First-principles data

HgRb2SnTe4 [#121] by r2SCAN+rVV10 -> bulk modulus B_0 20 GPa